DFT results

Q: What does r²SCAN give for ordered BaIn<sub>3.5</sub>Ga<sub>0.5</sub> (P-4m2)?
A: The mean Bader basin volume V<sub>Bader</sub> of Ba is 30.0 Å³, the mean Bader basin volume V<sub>Bader</sub> of In is 29.8 Å³ and the mean Bader basin volume V<sub>Bader</sub> of Ga is 26.0 Å³.

Q: What does r²SCAN give for the (111) surface plane of Sr<sub>2</sub>Ag<sub>5</sub>Cd<sub>5</sub> (Cmmm)?
A: The surface formation energy is 0.77 J/m².